Compound & Space group & System & Theory & Remark & Result & measured \\
\hline
trigonal Al5 N6 Sc1 & P31m & - & GGA-PBEsol & - & formation energy per atom -1.49 eV per atom & - \\
rhombohedral Ni5 O15 Sr6 & R32 & - & r²SCAN+U & - & S$_{11}$ + S$_{12}$ at 0 K 4.44 1/TPa; elastic compliance constant s$_{13}$ at T = 0 K -0.97 1/TPa; elastic compliance constant s$_{33}$ at T = 0 K 3.95 1/TPa & - \\
orthorhombic Hf1 La3 N4 & Cmmm & - & r²SCAN & - & CIELAB lightness L* 53; a* (CIELAB colour) -4; b* coordinate in CIELAB colour space -4; C* value in CIELAB color space 6 & - \\
trigonal Ge1 O2 & P3$_{1}$21 & migration of the F interstitial, α-quartz, q = +1 & r²SCAN & - & migration energy barrier along the [0 0 1] direction 0.99 eV; upper-bound migration barrier for 3D percolation 1.28 eV & - \\
cubic Pb3 Sc1 & Pm$\bar{3}$m & - & G0W0@r²SCAN & - & hot-electron lifetime at 2 eV (G0W0) 2.7 fs; inelastic mean free path (IMFP) of 2 eV electrons from G₀W₀ 1.7 nm; inelastic mean free path (IMFP) of 5 eV electrons from G₀W₀ 0.9 nm; G0W0 quasiparticle lifetime of holes 2 eV below the Fermi level 7.3 fs; inelastic scattering length of holes at 2 eV in the G0W0 approximation 7.4 nm & - \\
RbKAu$_{2}$Te$_{2}$ (rubidium potassium gold telluride) & P-3m1, No. 164 & - & r²SCAN+rVV10 & - & Te 5s electron count per atom (filled states) 1.8; centre of gravity of the occupied Te 5s states with respect to the Fermi energy -11.83 eV; Te 5p electron count per atom (filled states) 4.8; centre of gravity of the occupied Te 5p states with respect to the Fermi energy -3.15 eV & - \\
Fe3(PO4)2·8H2O & C2/m & - & HSE & - & calculated band gap E$_{g}$ 3.90 eV & - \\
beta-CdTeO$_{3}$ & - & - & optB88-vdW & - & formation energy per atom -1.26 eV per atom & CdTeO3 (phase not stated): formation enthalpy -645.6 kJ/mol (crystalline) \\
MgC2 & P42/mnm & - & vdW-DF-cx & - & softest optical mode frequency at q = 0 (negative if unstable) -85.13 1/cm & - \\
γ-TaON & - & - & r²SCAN & - & elastic stiffness C11 364 GPa; elastic stiffness C12 186 GPa; elastic stiffness C13 149 GPa; elastic stiffness C22 417 GPa; elastic stiffness C23 124 GPa; elastic stiffness C33 463 GPa & - \\
Li2NiO2 & Immm & - & r²SCANh & - & net magnetization 0.00 Bohr magnetons per atom & - \\
tetragonal B1 Ba2 Be2 C6 K1 O18 & I$\bar{4}$2d & - & HSE & - & density ρ 3.06 g/cm3; energy relative to competing phases 26 meV/atom & - \\
orthorhombic Au1 Bi1 O1 Te1 & Cmme & at 1.5 GPa & vdW-DF3-opt1 & - & V/N 21.2 Å^3/atom & - \\
non-crystalline silicon barium oxynitride (Ba/(Si+Ba) = 0.19, N/(N+O) = 0.77) & - & - & r²SCAN+rVV10 & a learned potential made the glass & Cahill-Pohl lower limit to the thermal conductivity at 300 K 1.2 W/(m K); high-temperature minimum thermal conductivity (Cahill model) 1.4 W/(m K); v$_{L}$ 6.75 km s⁻¹; shear sound velocity 3.78 km s⁻¹ & - \\
ferroelectric orthorhombic HfO$_{2}$ & - & La–Y complex (LaHf–YHf) & HSE & the host may rearrange around La_Hf–Y_Hf(+2); shallow levels aren't counted & highest charge state in which the defect is stable 2 e & - \\
monoclinic ordered CuGaTe$_{0.5}$Se$_{1.5}$ & C2 & conduction electrons & r²SCAN + spin-orbit coupling & The undoped crystal's own electrons and holes change the coefficient by 10 μV/K or more up to 10¹⁸ per cm³ at 900 K, and the second set's often at heavier doping and lower temperature too. Those values hang on the gap, and on giving electrons and holes the same relaxation time. r2SCAN usually makes a gap too narrow. HSE06 gives these bands a gap of 1.22 eV & maximum power factor per unit relaxation time (PF/τ) for Seebeck magnitudes ≥ 100 μV/K at 600 K 2.9 ×10¹⁰ W/(m K² s); maximum power factor per unit relaxation time (PF/τ) for Seebeck magnitudes ≥ 100 μV/K at 900 K 6.5 ×10¹⁰ W/(m K² s) & - \\
Sc$_{5}$Si$_{1.5}$Sn$_{1.5}$ & P6$_{3}$/mcm & randomly mixed alloy & r²SCAN & - & mixing enthalpy 23.3 meV/atom; enthalpic interaction parameter 0.248 eV per shared site; density ρ 4.29 g/cm3; unit-cell volume increase over the Vegard value 0.2 % & - \\
rhombohedral Ag1 O12 P3 V2 & R$\bar{3}$c & - & HSE & - & calculated direct band gap 2.45 eV & - \\
hexagonal Ga1 Ni3 Sc2 & P6$_{3}$/mmc & - & r²SCAN & - & unscreened free-electron (Drude) plasma energy 3.45 eV; unscreened plasma energy (minimum over polarisation directions) 2.81 eV; lowest bulk plasmon energy 14.45 eV; localised surface plasmon Q factor (−ε$_{1}$/ε$_{2}$) for 633 nm light 0.34; opaque-surface solar absorptance α$_{sol}$ 38 %; T$_{vis}$ of a 10 nm film 23 % & - \\
V2O(PO4) & I41/amd & - & r²SCAN+U & has imaginary modes; may be too low, without LO-TO splitting & upper limit of the phonon spectrum 1087 1/cm & - \\
trigonal Mn2 Ni1 Te6 & P$\bar{3}$1m & - & r²SCAN + spin-orbit coupling & - & orbital magnetic moment of manganese with spins along c 0.054 μB & - \\
cubic Cr7 Ge1 & Pm$\bar{3}$ & - & HSE & - & DOS near E$_{F}$ (about ±0.2 eV) 0.436 states/eV per atom & - \\
tetragonal Al4 Cr1 Rh5 & P4/mmm & - & r²SCAN & - & net magnetization 0.00 Bohr magnetons per atom & - \\
BaRu/a-ZrO$_{2}$ gate stack & - & - & r²SCAN with HSE06 band edges & a learned potential made the glass; doubtful & p-SBH 4.37 eV & - \\
La4B4Cl5 & C2/m & - & r²SCAN & - & mean Bader atomic volume of lanthanum 22.7 Å^3; mean Bader atomic volume of boron 12.5 Å^3; mean Bader atomic volume of chlorine 29.6 Å^3 & - \\
monoclinic Ac1 Rb1 S3 Sn1 & P2$_{1}$/m & - & r²SCAN+rVV10 & - & closest Sn–S contact distance 2.52 Å; closest Ac–S contact distance 2.94 Å; closest Rb–S contact distance 3.37 Å & - \\
cubic Hg1 K2 Se1 & Fm$\bar{3}$m & - & GGA-PBEsol & - & softest optical mode frequency at q = 0 (negative if unstable) 47.39 1/cm; mean clamped-ion dielectric constant 6.721; direction-averaged n(0) 2.593; birefringence n$_{∥}$ − n$_{⊥}$ relative to the optic axis 0.000 & - \\
monoclinic Cr5 S8 Sn1 & Cm & - & r²SCAN & - & density ρ 4.05 g/cm3 & - \\
rhombohedral K2 O12 Ti1 W3 & R$\bar{3}$m & - & r²SCAN & - & energy above the hull (EAH) 26 meV/atom; cohesive energy (E$_{coh}$) 6.09 eV per atom; density ρ 5.39 g/cm3; energy of formation including the spin-orbit interaction -2.502 eV per atom & - \\
cubic ordered Zr$_{0.5}$Ti$_{0.5}$Fe$_{2}$ & F$\bar{4}$3m & - & r²SCAN & - & interband contribution to ε$_{2}$ at 3 eV 17; interband contribution to ε$_{2}$ at 5 eV 10 & - \\
monoclinic F1 Mo1 O4 Tm1 & P2$_{1}$/c & - & r²SCAN & - & mean Bader atomic volume of thulium 11.7 Å^3; mean Bader atomic volume of molybdenum 10.2 Å^3; mean Bader atomic volume of oxygen 14.6 Å^3; mean Bader atomic volume of fluorine 13.5 Å^3 & - \\
monoclinic Co1 S6 V2 & C2/m & - & r²SCAN+rVV10 & - & main component V$_{zz}$ of the EFG tensor at Co -5.75 ×10²¹ V/m²; (V$_{xx}$ − V$_{yy}$)/V$_{zz}$ at the Co site 0.38; magnitude of the Co quadrupole coupling constant 58.4 MHz; highest zero-field quadrupole resonance frequency of the Co nuclei 12.3 MHz; main component V$_{zz}$ of the EFG tensor at V -1.88 ×10²¹ V/m²; (V$_{xx}$ − V$_{yy}$)/V$_{zz}$ at the V site 0.62 & - \\